* CoCuF6 (space group R-3), Rh substituting for Co, 1 in 4: r2SCAN+rVV10 (remark: doubtful: the cells may differ in a second way, such as a distortion that only some of them made, so their differences needn't come from the stated change) density of states within about 0.4 eV of the Fermi energy 0.242 states/eV per atom, degree of spin polarisation around EF -83.79 %
* MgLaSb2 (space group P4/nmm), neutral La interstitial, 64-atom cell: BLYP density of states within about 0.4 eV of the Fermi energy 0.476 states/eV per atom
* SrCa3Zn8 (space group P3m1): LDA density of states within about 0.4 eV of the Fermi energy 0.478 states/eV per atom
* rock-salt zirconium(III) nitride (space group Fm-3m), ruthenium atom occupying a zirconium lattice site, 12.5% Ru doping: GGA-PBEsol density of states within about 0.4 eV of the Fermi energy 0.379 states/eV per atom
* HfTaW2Si2 (space group Fmm2): HSE density of states within about 0.4 eV of the Fermi energy 0.523 states/eV per atom
* Cu2SiTe3 (space group Cm): GGA-PBEsol density of states within about 0.4 eV of the Fermi energy 0.184 states/eV per atom
* Sr2Mg2ZnCu3Si4 (space group Cm): r²SCAN density of states within about 0.4 eV of the Fermi energy 0.372 states/eV per atom, GH 49.61 GPa, VRH Young's modulus 121.1 GPa, Poisson's ratio (Hill) 0.220, aggregate compressional wave velocity VP 5.605 km s⁻¹, aggregate shear-wave velocity VS 3.358 km s⁻¹
* Zr4Ir4Si3Ge (space group Pm): r²SCAN density of states within about 0.4 eV of the Fermi energy 0.508 states/eV per atom
* Fe8Rh3Pt2Ni3 (space group Amm2): r²SCAN (remark: doubtful: it relaxed to a cell whose proportions differ from the given one's by over 8%) density of states within about 0.4 eV of the Fermi energy 0.684 states/eV per atom, degree of spin polarisation around EF -60.50 %, maximum site-projected spin moment 3.300 μB
* BiSbAs2 (space group R3m): LDA density of states within about 0.4 eV of the Fermi energy 0.226 states/eV per atom
* Hf4SnGe (space group P4/mcc), neutral H interstitial, 24-atom cell: LDA density of states within about 0.4 eV of the Fermi energy 0.453 states/eV per atom
* ZnIrBr6 (space group R-3): SG4 density of states within about 0.4 eV of the Fermi energy 0.568 states/eV per atom
* Ga2B4N5Sb (space group P3m1): OFR2 density of states within about 0.4 eV of the Fermi energy 0.183 states/eV per atom